PBEsol gives Ti₂Os [P3̄m1] a magnetic moment of 0.82 μB/formula unit.